Calculations on ordered In0.5Al0.5N (space group Pna21) with r2SCAN yield a volume of the conventional unit cell (16 atoms) of 203.7 Å³.
Calculations on SnAu3Pt4 (space group I4/mmm) with r²SCAN+rVV10 yield a volume of the conventional unit cell of 262.6 Å³ and a number of formula units Z of 2.
Calculations on Y2La4O9 (space group C2/m) with PBE yield a volume of the conventional unit cell (30 atoms) of 471.8 Å³.
Calculations on AsP5 (space group Cm) with LDA (remark: doubtful: it relaxed to a cell whose proportions differ from the given one's by over 8%) yield a volume of the conventional unit cell of 218.9 Å³ and a number of atoms in the cell of 12.
With LAK, we obtain for ZrSnCa2O6 (space group Fm-3m) a volume of the conventional unit cell (40 atoms) of 546.2 Å³ and a volume per atom of 13.65 Å³.
Calculations on ZnCd2Te3 (space group Cmc21) with PBEsol yield a volume of the conventional unit cell of 768.0 Å³ and a number of atoms in the cell of 24.
Calculations on olivine-type ZnTm2S4 with BLYP yield a volume of the conventional unit cell of 686.6 Å³ and a number of formula units Z of 4.
With TM, we obtain for YK3Cl6 (space group R-3) a volume of the conventional unit cell (hexagonal axes, Z = 3) of 949.3 Å³.